First-principles data

According to r2SCAN+D3(BJ), gray arsenic (space group #166) (-2% strain applied along the [1-100] axis) has a mean lateral strain ε_lat of 1.074 %.
According to SevenNet-0 (machine-learned potential), zinc scandium gallium oxide (Zn2ScGa3O8) (space group #166) has a wavenumber of the lowest-lying optical phonon at the Brillouin zone centre (negative if imaginary) of 112.3 cm⁻¹.